Calculated properties

Crystal; Space group; System; Theory; Result
Ni₂SrSiGe; Fmm2; -; hybrid DFT (HSE06); theoretical band gap 0.00 eV
YSc₃B₄O₁₂; R32; mobile holes (h⁺); HSE06 with spin–orbit coupling; "absolute Seebeck coefficient S(T = 300 K) at doping level N = 1e+18 cm⁻³ 670 μV K⁻¹; absolute Seebeck coefficient S(T = 300 K) at doping level N = 1e+19 cm⁻³ 472 μV K⁻¹; absolute Seebeck coefficient S(T = 300 K) at doping level N = 1e+20 cm⁻³ 281 μV K⁻¹; absolute Seebeck coefficient S(T = 300 K) at doping level N = 1e+21 cm⁻³ 124 μV K⁻¹"
LaCeGeCl2; P3m1; -; r2SCAN+rVV10; max. atomic-sphere spin moment m_s 1.03 μB
AuCrS4; P2/m; at 600 K; DFT (r2SCAN); "cubic-to-harmonic force ratio in percent at classical thermal displacements 23; four-phonon scattering as a percentage of all scattering of heat-carrying phonons 9; coherences' conductivity κ_C as a percentage of total lattice thermal conductivity 1"
Rb3Na4Au4; Immm; -; DFT (r2SCAN); density of electronic states at ε_F 0.35 per eV per atom
PtNa₂Se₂; Cmc2₁; -; DFT (r2SCAN); "Pugh's ductility index (B/G) 2.48; speed of sound (longitudinal) 3.12 km s⁻¹; transverse acoustic velocity 1.60 km s⁻¹; average speed of sound 1.79 km s⁻¹; θ_D 189 K; minimum lattice thermal conductivity 0.44 W/mK"
ordered ZnS₀.₅Se₀.₂₅Te₀.₂₅; P3m1; -; hybrid DFT (HSE06); "theoretical width of the largest electronic gap close to E_F 1.342 eV; theoretical energy separation between the highest filled and lowest empty states 1.342 eV"
aluminum nitride; -; B_Al-Y_Al associate; hybrid DFT (HSE06); "E(1+/0) - E_VBM 0.89 eV; E_CBM - E(1+/0) 4.71 eV; E(0/1−) - E_VBM 5.50 eV; E_CBM - E(0/1−) 0.10 eV"